Crystal  Symmetry  System  Theory  Remark  Result
BiCu3Cr4O12  Im-3  -  r²SCAN+U  -  mean Bader basin volume (Bi) 14.3 Å³; mean Bader basin volume (Cu) 9.4 Å³; mean Bader basin volume (Cr) 6.9 Å³; mean Bader basin volume (O) 10.4 Å³
triclinic C9H14EuN3O10S3  P-1, no. 2  -  r²SCAN+rVV10  -  energy above hull 143 meV/atom; cohesive energy 4.67 eV/atom; density 2.33 g/cm³
interface between TiN(001) and La-terminated X1 oxyorthosilicate-type La2SiO5(010)  -  -  r²SCAN+rVV10  this method failed a lab check: a work of adhesion's change between two substrates  work of separation 1.12 J/m²; work of adhesion (at most twice the metal's surface energy) 1.12 J/m²; contact angle 112 degrees
Sc2Ge2O7  C2/c  on the lattice of Al2Ge2O7  mBJ  doubtful  hole mass (harmonic mean over directions) 3.304 m_e
tetragonal Cu2BeSiSe4  I-42m, no. 121  Be on the Si site (Be_Si), Δμ at the growth limit of lowest defect ΔHf  r²SCAN with HSE06 band edges  further charges may be stable  formation energy with Fermi level at valence band top (charge 0) 1.47 eV; formation energy with Fermi level at valence band top (charge -1) 1.59 eV; formation energy with Fermi level at valence band top (charge -2) 2.08 eV
SrYZn2Ga2  P-3m1  -  DFT-LDA  -  density of states within about 0.2 eV of the Fermi level 0.378 states/eV per atom
rhombohedral iridium(III) fluoride (IrF3)  R-3c, no. 167  T/K = 300  r²SCAN  -  frequency below which heat is carried (50%) 73 cm-1; frequency below which heat is carried (90%) 134 cm-1
orthorhombic MnCoB  Fmmm, no. 69  -  r²SCAN  -  electrons per atom (filled shells, Mn 3d) 5.8; band centre from the Fermi level (filled shells, Mn 3d) -2.96 eV; electrons per atom (filled shells, Co 3d) 7.7; band centre from the Fermi level (filled shells, Co 3d) -2.80 eV; electrons per atom (filled shells, B 2p) 2.8; band centre from the Fermi level (filled shells, B 2p) -5.00 eV
tetragonal NaYSn2O6  P4/mmm, no. 123  in the NaLaSn2O6 lattice  r²SCAN  -  mean distance to the nearest neighbour 2.179 Å; mean distance from the Y site to its 12 nearest neighbours 2.714 Å
Ir(111) deposited on Co2Si(001)  -  -  r²SCAN+rVV10  -  work of separation 4.82 J/m²; shortest distance across 2.37 Å; contact potential 0.817 eV
orthorhombic magnesium aluminium oxide (MgAl2O4)  Imma, no. 74  -  PET-OMAD-S (machine-learned potential)  -  energy relative to the Fd-3m structure 48.67 meV/atom
monoclinic C13H18F3NO4  P2_1, no. 4  -  r²SCAN+rVV10  -  nearest neighbours (H–O) 0.98 Å; nearest neighbours (C–H) 1.09 Å; nearest neighbours (C–O) 1.22 Å; nearest neighbours (C–F) 1.33 Å; nearest neighbours (C–N) 1.35 Å